r2SCAN+U predicts that BaErFe4O7 [#5] has an electrons per atom (filled shells, O 2p) of 5.2 and a band centre from the valence band top (filled shells, O 2p) of -4.09 eV.